First-principles data

* hafnium(IV) oxide in #29, complex formed by strontium replacing hafnium and fluorine replacing oxygen: HSE06 binding energy Eb (positive if bound) for EF at midgap 0.85 eV, binding energy Eb (positive if bound) for neutral pair from neutral constituents 4.94 eV